MACE-MPA-0 (machine-learned potential) run on Ag2 Ca1 Cl6 Sn1 [R3] finished: lowest zone-center optical phonon frequency (negative if imaginary) = 33.71 cm^-1
r²SCAN+rVV10 run on F2 I2 O6 Sn1 [P21], 300 K finished: phonon frequency below which 50% of the heat is carried = 43 cm^-1, phonon frequency below which 90% of the heat is carried = 174 cm^-1
r²SCAN+rVV10 run on Ce2 Rb2 Se6 U1 [C2/m] finished: μ0M = 0.12 T
HSE06 run on Sm2CoScO6 [P21/c], Sm vacancy (remark: 4f levels left out) finished: charge-state transition level (2-/3-) referenced to the VBM = 1.45 eV, charge-state transition level (2-/3-) under the CBM = 2.85 eV
r2SCAN run on K4 O10 P2 U1 [P42/nmc] finished: n(P 3p) per atom summed over filled states = 1.1, centroid of the occupied P 3p PDOS (E_VBM = 0) = -4.41 eV, n(O 2p) per atom summed over filled states = 4.9, centroid of the occupied O 2p PDOS (E_VBM = 0) = -2.25 eV
r²SCAN+rVV10 run on Cl6 K1 Pa1 Tl1 [P-31c] finished: effective mass of electrons = 28.00 mₑ
r2SCAN run on BaGeN2 [Cmce] finished: calculated density = 5.96 g cm⁻³, ΔE vs. competing phases = -85 meV per atom, E_coh per atom = 4.56 eV atom⁻¹
r²SCAN+rVV10 run on KTlTeSe4 [Cm] finished: hole effective mass at 9° from the c axis = 0.55 mₑ, hole effective mass along b = 0.65 mₑ, hole effective mass at 9° from the normal to the bc plane = 1.3 mₑ